r2SCAN predicts that ThReB4 in Cmmm has a mean Bader basin volume (Th) of 17.9 Å³, a mean Bader basin volume (Re) of 14.9 Å³ and a mean Bader basin volume (B) of 8.5 Å³.
r2SCAN gives hexagonal In1 N2 Sb1 Sc4 in P-6m2 a mean Bader basin volume (Sc) of 10.9 Å³, a mean Bader basin volume (In) of 31.9 Å³, a mean Bader basin volume (Sb) of 30.0 Å³ and a mean Bader basin volume (N) of 15.3 Å³.
r²SCAN+U gives monoclinic Na2CoGa2O6 (sodium cobalt gallium oxide) in C2/m a mean Bader basin volume (Na) of 8.1 Å³, a mean Bader basin volume (Co) of 6.8 Å³, a mean Bader basin volume (Ga) of 7.1 Å³ and a mean Bader basin volume (O) of 13.6 Å³.
r2SCAN predicts that hexagonal Ce-Re-Al compound Ce2ReAl3 in P6_3/mmc has a mean Bader basin volume (Ce) of 20.8 Å³, a mean Bader basin volume (Re) of 32.2 Å³ and a mean Bader basin volume (Al) of 15.3 Å³.
r2SCAN gives rhombohedral NaLi2InCl6 (sodium lithium indium chloride) in R3 a mean Bader basin volume (Na) of 9.1 Å³, a mean Bader basin volume (Li) of 3.8 Å³, a mean Bader basin volume (In) of 13.7 Å³ and a mean Bader basin volume (Cl) of 31.6 Å³.
r2SCAN predicts that orthorhombic Ba-Rh compound Ba2Rh3 in Fdd2 has a mean Bader basin volume (Ba) of 25.7 Å³ and a mean Bader basin volume (Rh) of 23.6 Å³.
r²SCAN+rVV10 gives orthorhombic AgAl4Te7 (silver aluminum telluride) in Pmn2_1 a mean Bader basin volume (Ag) of 29.9 Å³, a mean Bader basin volume (Al) of 8.7 Å³ and a mean Bader basin volume (Te) of 47.8 Å³.
r2SCAN gives RhPd3B2 in C2/m a mean Bader basin volume (Rh) of 14.9 Å³, a mean Bader basin volume (Pd) of 15.6 Å³ and a mean Bader basin volume (B) of 6.6 Å³.
r²SCAN+U gives monoclinic MgAm2VO6 (magnesium americium vanadium oxide) in C2/m a mean Bader basin volume (Mg) of 4.3 Å³, a mean Bader basin volume (Am) of 17.0 Å³, a mean Bader basin volume (V) of 6.6 Å³ and a mean Bader basin volume (O) of 11.8 Å³.
r2SCAN gives 6H-perovskite Ba3CaSb2O9 a mean Bader basin volume (Ba) of 23.9 Å³, a mean Bader basin volume (Ca) of 10.9 Å³, a mean Bader basin volume (Sb) of 9.0 Å³ and a mean Bader basin volume (O) of 14.7 Å³.
r2SCAN predicts that rhombohedral ScMoN2 (scandium molybdenum nitride) in R-3m has a mean Bader basin volume (Sc) of 8.2 Å³, a mean Bader basin volume (Mo) of 11.6 Å³ and a mean Bader basin volume (N) of 11.2 Å³.
r2SCAN predicts that tetragonal Y2Ni3PdGe4 (yttrium nickel palladium germanide) in P-4m2 has a mean Bader basin volume (Y) of 15.1 Å³, a mean Bader basin volume (Ni) of 14.6 Å³, a mean Bader basin volume (Pd) of 18.9 Å³ and a mean Bader basin volume (Ge) of 17.5 Å³.
r²SCAN+rVV10 predicts that orthorhombic Br6 Ge1 Sc4 in Pbam has a mean Bader basin volume (Sc) of 11.5 Å³, a mean Bader basin volume (Ge) of 30.3 Å³ and a mean Bader basin volume (Br) of 35.1 Å³.
r2SCAN gives Ca3PtAu2 in Cmmm a mean Bader basin volume (Ca) of 13.3 Å³, a mean Bader basin volume (Pt) of 31.9 Å³ and a mean Bader basin volume (Au) of 31.7 Å³.
r2SCAN gives orthorhombic La-Cu-Ga compound La3Cu3Ga8 in Immm a mean Bader basin volume (La) of 21.7 Å³, a mean Bader basin volume (Cu) of 16.1 Å³ and a mean Bader basin volume (Ga) of 19.2 Å³.
r²SCAN+rVV10 predicts that triclinic C12H12Cl3NO2 in P-1 has a mean Bader basin volume (C) of 8.0 Å³, a mean Bader basin volume (H) of 6.7 Å³, a mean Bader basin volume (O) of 17.4 Å³, a mean Bader basin volume (N) of 10.5 Å³ and a mean Bader basin volume (Cl) of 27.2 Å³.